Calculations on double perovskite BaLaMn2O6 with DFT (r2SCAN) yield an E_f of -2.82 eV per atom.

Calculations on LaOsI [R-3m, no. 166] with r2SCAN+rVV10 yield an E_f of -0.90 eV per atom.

Calculations on CuPt3O6 [Cmmm, no. 65] with DFT (r2SCAN) yield an E_f of -0.65 eV per atom.

With DFT (r2SCAN), we obtain for MnFeSi [Pnma, no. 62] an E_f of -0.20 eV per atom.

Calculations on GaAlP2 [P3m1] with DFT (r2SCAN) yield an E_f of -0.62 eV per atom.

Calculations on NaSrP [P-62m] with SevenNet-0 (machine-learned potential) yield an E_f of -0.79 eV per atom.

With r2SCAN+rVV10, we obtain for RbCaAs [P4/nmm, no. 129] an E_f of -1.04 eV per atom.

With r2SCAN+rVV10, we obtain for Cs2K3Zn5As5 [Amm2, no. 38] an E_f of -0.56 eV per atom.

Calculations on SiO2 [P3121] with DFT (r2SCAN) yield an E_f of -3.01 eV per atom. Measurements on SiO2 (phase not stated) find a formation enthalpy of -911 kJ/mol, or -3.15 eV/atom (298 K, crystalline).

Calculations on KAl2PS6 [I4cm, no. 108] with DFT (r2SCAN) yield an E_f of -1.04 eV per atom.

With DFT (r2SCAN), we obtain for LaRu3Be2 [P6/mmm, no. 191] an E_f of -0.16 eV per atom.

With r2SCAN+U, we obtain for ilmenite-type NiMnO3 an E_f of -1.66 eV per atom.

With DFT (r2SCAN), we obtain for LuCoSi2 [Cmcm] an E_f of -0.66 eV per atom.

With r2SCAN+rVV10, we obtain for CsTaAs2 [I-42d, no. 122] an E_f of -0.35 eV per atom.

Calculations on NaAcRe2O6 [Cmcm] with DFT (r2SCAN) yield an E_f of -2.18 eV per atom.

With r2SCAN+U, we obtain for Li5VOF5 [P4/mmm, no. 123] an E_f of -2.95 eV per atom.